Computed values

With r2SCAN, we obtain for Co3Zr4 [C2/m, no. 12] a nearest neighbours (Zr–Co) of 2.52 Å. With r2SCAN, we obtain for AgSrBa [Pbca, no. 61] a nearest neighbours (Sr–Ag) of 3.29 Å and a nearest neighbours (Ba–Ag) of 3.46 Å. With r2SCAN, we obtain for NiRh4Al5 [P4/mmm] a nearest neighbours (Ni–Al) of 2.50 Å and a nearest neighbours (Rh–Al) of 2.57 Å. Calculations on MnGeON [P4/nmm, no. 129] with r²SCAN+rVV10 yield a nearest neighbours (Mn–N) of 1.92 Å and a nearest neighbours (Ge–O) of 2.08 Å. With r2SCAN, we obtain for In6ZrY [P4/mmm, no. 123] a nearest neighbours (In–In) of 3.17 Å, a nearest neighbours (Zr–In) of 3.17 Å and a nearest neighbours (Y–In) of 3.22 Å. Calculations on Ba4Y2Cu6O13 [Fmmm] with r²SCAN+U yield a nearest neighbours (Cu–O) of 1.82 Å, a nearest neighbours (Y–O) of 2.37 Å and a nearest neighbours (Ba–O) of 2.69 Å. With r2SCAN, we obtain for Sn5Ni3Ca2 [Ibam, no. 72] a nearest neighbours (Ni–Sn) of 2.49 Å and a nearest neighbours (Ca–Sn) of 3.09 Å. With r2SCAN, we obtain for AlCr4W [F-43m, no. 216] a nearest neighbours (Cr–Cr) of 2.37 Å, a nearest neighbours (Cr–Al) of 2.79 Å and a nearest neighbours (W–Cr) of 2.79 Å. Calculations on In2ZnAu [Amm2, no. 38] with r2SCAN yield a nearest neighbours (Au–Zn) of 2.64 Å, a nearest neighbours (Zn–In) of 2.72 Å and a nearest neighbours (Au–In) of 2.80 Å. Calculations on Zn2Ni2La3Si4 [Immm, no. 71] with r2SCAN yield a nearest neighbours (Ni–Si) of 2.36 Å, a nearest neighbours (Si–Si) of 2.38 Å, a nearest neighbours (Zn–Si) of 2.42 Å, a nearest neighbours (La–Ni) of 3.08 Å and a nearest neighbours (La–Si) of 3.22 Å. With r²SCAN+U, we obtain for Ba3Y2NpO9 [Immm] a nearest neighbours (Np–O) of 2.05 Å, a nearest neighbours (Y–O) of 2.15 Å and a nearest neighbours (Ba–O) of 2.88 Å. Calculations on NiPdPt2 [R-3m] with r2SCAN yield a nearest neighbours (Ni–Pt) of 2.59 Å and a nearest neighbours (Pd–Pd) of 2.74 Å. With r²SCAN+rVV10, we obtain for CuHo2KSe4 [Cmcm, no. 63] a nearest neighbours (Cu–Se) of 2.43 Å, a nearest neighbours (Ho–Se) of 2.80 Å and a nearest neighbours (K–Se) of 3.16 Å. With r2SCAN, we obtain for PtZrCa [P4/nmm, no. 129] a nearest neighbours (Zr–Pt) of 2.69 Å and a nearest neighbours (Ca–Pt) of 3.05 Å. With r2SCAN, we obtain for NbNaRb2OF5 [I4mm, no. 107] a nearest neighbours (Nb–O) of 1.78 Å, a nearest neighbours (Nb–F) of 2.07 Å, a nearest neighbours (Na–F) of 2.28 Å and a nearest neighbours (Rb–F) of 2.98 Å. Calculations on PdMoTi3 [Cmcm, no. 63] with r2SCAN yield a nearest neighbours (Ti–Mo) of 2.68 Å and a nearest neighbours (Ti–Pd) of 2.68 Å. With r2SCAN, we obtain for CoTi2Si2 [C2/m, no. 12] a nearest neighbours (Co–Si) of 2.19 Å and a nearest neighbours (Ti–Si) of 2.56 Å. With r2SCAN, we obtain for Pd2GeO6 [Pnnm, no. 58] a nearest neighbours (Ge–O) of 1.89 Å and a nearest neighbours (Pd–O) of 1.99 Å. With r2SCAN, we obtain for ordered Ga0.5Al0.5Se [I4/mcm, no. 140] a nearest neighbours (Al–Se) of 2.40 Å and a nearest neighbours (Ga–Ga) of 3.10 Å. Calculations on Ba2MgSeO6 [Fm-3m] with r2SCAN yield a nearest neighbours (Se–O) of 1.83 Å, a nearest neighbours (Mg–O) of 2.15 Å and a nearest neighbours (Ba–O) of 2.82 Å. With r2SCAN, we obtain for HfCuAl [P-6m2] a nearest neighbours (Cu–Al) of 2.45 Å, a nearest neighbours (Hf–Cu) of 2.89 Å and a nearest neighbours (Hf–Al) of 2.90 Å. With r2SCAN, we obtain for W4Hf9Se [P6_3/mmc, no. 194] a nearest neighbours (W–W) of 2.72 Å, a nearest neighbours (Hf–Se) of 2.74 Å and a nearest neighbours (Hf–W) of 2.86 Å. Calculations on CuRhNiSc [Pmmm, no. 47] with r2SCAN yield a nearest neighbours (Ni–Cu) of 2.63 Å and a nearest neighbours (Sc–Rh) of 2.63 Å. With r²SCAN+U+rVV10, we obtain for MnF6 [P-1, no. 2] a nearest neighbours (Mn–F) of 1.72 Å. With r2SCAN, we obtain for HfCu2TeSeS [C2/m, no. 12] a nearest neighbours (Cu–S) of 2.31 Å, a nearest neighbours (Hf–S) of 2.40 Å, a nearest neighbours (Cu–Se) of 2.49 Å and a nearest neighbours (Cu–Te) of 2.56 Å. With r²SCAN+rVV10, we obtain for C14H19N [P-1] a nearest neighbours (H–N) of 1.01 Å, a nearest neighbours (C–H) of 1.08 Å and a nearest neighbours (C–C) of 1.39 Å. Calculations on Fe2ZrSc [P4/mmm, no. 123] with r2SCAN yield a nearest neighbours (Zr–Fe) of 2.75 Å and a nearest neighbours (Sc–Fe) of 2.88 Å. Calculations on KPu2SnCl8 [P2/m] with r²SCAN+U yield a nearest neighbours (Pu–Cl) of 2.78 Å, a nearest neighbours (Sn–Cl) of 2.82 Å and a nearest neighbours (K–Cl) of 3.06 Å. With r²SCAN+rVV10, we obtain for UPbRb2S4 [P2/m, no. 10] a nearest neighbours (U–S) of 2.68 Å, a nearest neighbours (Pb–S) of 2.96 Å and a nearest neighbours (Rb–S) of 3.23 Å. Calculations on Tl2Ag2HfTe4 [C2/m] with r²SCAN+rVV10 yield a nearest neighbours (Ag–Te) of 2.77 Å, a nearest neighbours (Hf–Te) of 2.93 Å and a nearest neighbours (Tl–Te) of 3.37 Å. With r²SCAN+rVV10, we obtain for SbOSe [C2, no. 5] a nearest neighbours (Sb–O) of 2.00 Å and a nearest neighbours (Se–Se) of 2.35 Å. Calculations on Rb2MgU2S6 [C2/m] with r²SCAN+rVV10 yield a nearest neighbours (Mg–S) of 2.65 Å, a nearest neighbours (U–S) of 2.70 Å and a nearest neighbours (Rb–S) of 3.31 Å.